We ran r2SCAN+rVV10 on K2BaThTe4 (space group P2/m) and found that its mean Bader charge on potassium atoms is 0.80 e, its mean Bader charge on barium atoms is 1.39 e, its mean Bader charge on thorium atoms is 2.08 e and its mean Bader charge on tellurium atoms is -1.27 e.
We ran Hartree-Fock on CaAsO3 (space group R-3) and found that its median of the energy distribution of optical transitions is 16.04 eV.
When Y4AsP2Se (space group P2/m) (biaxial ε_∥ = -1.5%, (001) plane) is calculated with BEEF-vdW, the calculated energy band gap is 0.00 eV.
When WMoP2As2 (space group Cm) (biaxial ε_∥ = +0.75%, (010) plane) is calculated with r2SCAN meta-GGA, the electronic density of states near the Fermi level (within about 0.2 eV) is 0.159 states/eV per atom, the E(ε) − E(0) is 1.882 meV atom⁻¹ and the half-trace of the in-plane stress tensor (compression negative) is 2.677 GPa.
When HfTi3Ge4 (space group Pmmm) is calculated with DFT (PBEsol), the volume is 16.3 Å3/atom.
We ran r2SCAN meta-GGA on AgAuAl (space group P-6m2) and found that its volume is 16.8 Å3/atom.
We ran r2SCAN+SOC on YNb2Pd9 (space group P4/mmm) and found that its niobium orbital moment m_orb for S ∥ a is -0.027 Bohr magnetons.
When YAg2In (space group I4/mmm) is calculated with DFT-LDA, the electronic density of states near the Fermi level (within about 0.4 eV) is 0.376 states/eV per atom.
We ran r2SCAN meta-GGA on NbNiSb (space group Pnma) and found that its reflectance at a wavelength of 450 nm is 49 %, its reflectance at a wavelength of 550 nm is 49 %, its reflectance at a wavelength of 633 nm is 51 % and its reflectance at a wavelength of 650 nm is 52 %.
We ran r2SCAN+rVV10 with HSE06 band edges on R-3m bismuth selenide (0001) covered by F-43m boron nitride (110) and found that its valence band step from Bi2Se3 to BN is -1.95 eV.
When PdSnSe3 (space group C2/m) is calculated with r2SCAN+rVV10, the one-dimensional r.m.s. amplitude of vibration of palladium atoms at 298 K is 0.113 angstrom, the one-dimensional r.m.s. amplitude of vibration of tin atoms at 298 K is 0.125 angstrom and the one-dimensional r.m.s. amplitude of vibration of selenium atoms at 298 K is 0.127 angstrom.
When Hf2Pd2Cu2InAl (space group P-4m2) is calculated with r2SCAN meta-GGA, the interband ε_2 at 0.5 eV is 18, the interband ε_2 at 0.75 eV is 21, the interband ε_2 at 1 eV is 31, the interband ε_2 at 1.25 eV is 31, the interband ε_2 at 1.5 eV is 26 and the interband ε_2 at 2 eV is 13.
When Cu2AlBS4 (space group I-4) (biaxial ε_∥ = -0.8%, (001) plane) is calculated with SevenNet-0 (machine-learned potential), the volume is 16.3 Å3/atom.
We ran HSEsol on the (010) facet of WMo4Ge10 (space group Fmmm) (8.2 Å thick) (remark: doubtful: it includes the strain energy of another functional's geometry) and found that its surface energy γ is 1.95 J/m².
We ran r2SCAN+SOC on CB electrons in Pu2C3-type diyttrium tricarbide (remark: The undoped crystal's own electrons and holes change the coefficient by 10 μV/K or more up to 10²¹ per cm³ at 300 K, up to 10²¹ at 600 K and up to 10²¹ at 900 K, and the second set's often at heavier doping and lower temperature too. Those values hang on the overlap, and on giving electrons and holes the same relaxation time. r2SCAN can close a real gap. HSE06 gives these bands no gap) and found that its absolute Seebeck coefficient S(T = 900 K) at doping level N = 1e+18 cm⁻³ is -20 μV K⁻¹, its absolute Seebeck coefficient S(T = 900 K) at doping level N = 1e+19 cm⁻³ is -20 μV K⁻¹, its absolute Seebeck coefficient S(T = 900 K) at doping level N = 1e+20 cm⁻³ is -22 μV K⁻¹ and its absolute Seebeck coefficient S(T = 900 K) at doping level N = 1e+21 cm⁻³ is -41 μV K⁻¹.
We ran r2SCAN+rVV10 on KRhP2O7 (space group P2_1/c) and found that its volume is 12.8 Å3/atom.